First-principles data

formula	space group	functional	remark	result
YInOSe₂	P4/nmm	DFT-r2SCAN	-	cell volume V (Z = 2) 212.3 Å³; volume per atom 21.23 Å³
BaPbNCl	Pmm2	r2SCAN+rVV10	-	cell volume V (Z = 1) 106.6 Å³
double perovskite lanthanum magnesium titanate	-	revPBE+D3	-	cell volume V (20 atoms) 243.6 Å³
HfCo₆Ge₆	P6/mmm	DFT-r2SCAN	-	cell volume V (Z = 1) 166.8 Å³; volume per atom 12.83 Å³
Ba₂BiNbO₆	C2/m	MACE-MPA-0 (machine-learned potential)	-	cell volume V 328.4 Å³; number of formula units Z 2
TiMo₃	Fm3̄m	PET-OMat-S (machine-learned potential)	-	cell volume V (Z = 4) 251.2 Å³
YAl₃B₂N₆	P3m1	DFT-PBE	-	cell volume V 121.8 Å³; number of atoms in the cell 12; volume per atom 10.15 Å³
gallium arsenide (GaAs)	-	r2SCAN+D3(BJ)	-	cell volume V (8 atoms) 180.6 Å³
Zr₂TiNi	P4mm	DFT-r2SCAN	-	cell volume V (4 atoms) 72.32 Å³
Cr8SnMo7F48	R-3	r2SCAN+U	-	cell volume V (hexagonal axes) 2500 Å³; number of atoms in the cell 192
SrCu3Ga2	Cmcm	DFT-r2SCAN	-	cell volume V (24 atoms) 421.2 Å³
magnesium telluride (MgTe)	R3̄m	HSE06+D3	-	cell volume V (hexagonal axes, Z = 6) 395.1 Å³
LiCa₂MgN₂	R3m	DFT-r2SCAN	-	cell volume V (hexagonal axes, 18 atoms) 305.8 Å³
HfV₂C₂	Immm	DFT-PBEsol	doubtful: it relaxed to a cell whose proportions differ from the given one's by over 8%	cell volume V (Z = 2) 118.1 Å³
InAlSb2	R3m	LAK	-	cell volume V (hexagonal axes) 408.0 Å³; number of formula units Z 3
Li₂PbHgTe₄	I4̄2m	r2SCAN+rVV10	-	cell volume V (16 atoms) 527.4 Å³; volume per atom 32.96 Å³